{"compound": "Ba-Ag-Sn compound BaAgSn", "space_group": "P63/mmc", "method": "hybrid DFT (HSE06)", "volume of the conventional unit cell (Z = 2) [Å³]": 201.1}
{"compound": "BiSbSe4", "space_group": "P-6m2", "method": "PBE+D3(BJ)", "unit-cell volume (6 atoms) [Å³]": 154.9}
{"compound": "titanium tin antimonide Ti4SnSb", "space_group": "I4mm", "method": "DFT (r2SCAN)", "cell volume V [Å³]": 228.5, "number of atoms in the cell": 12}
{"compound": "lithium copper chromium fluoride LiCuCrF6", "space_group": "C2/c", "method": "r2SCAN+U", "conventional cell volume (36 atoms) [Å³]": 378.7}
{"compound": "HgSnCO", "space_group": "R3m", "method": "PBE+D3", "volume of the unit cell (hexagonal axes) [Å³]": 204.8, "number of formula units Z": 3}
{"compound": "W-Mo compound W6Mo", "space_group": "R-3", "method": "MACE-MPA-0 (machine-learned potential)", "volume of the unit cell (hexagonal axes, 21 atoms) [Å³]": 335.3}
{"compound": "TlPHSe3", "space_group": "C2/m", "method": "r2SCAN+rVV10", "unit cell volume (24 atoms) [Å³]": 583.7, "volume per atom [Å³]": 24.32}
{"compound": "D03 Cu3Sb", "method": "PET-OMAD-S (machine-learned potential)", "unit-cell volume [Å³]": 230.8, "number of atoms in the cell": 16}
{"compound": "Co-Al compound Co7Al", "space_group": "P-6m2", "method": "DFT (r2SCAN)", "cell volume (8 atoms) [Å³]": 87.52}
{"compound": "rhodium iridium zinc germanide RhIrZn4Ge2", "space_group": "P-6m2", "method": "DFT (r2SCAN)", "unit cell volume [Å³]": 122.3, "number of formula units Z": 1, "volume per atom [Å³]": 15.29}
{"compound": "HgBiAsSe", "space_group": "R3m", "method": "DFT-LDA", "cell volume (hexagonal axes, Z = 3) [Å³]": 379.3}
{"compound": "A15 Zr3Au", "method": "vdW-DF-cx", "cell volume [Å³]": 163.2, "number of formula units Z": 2}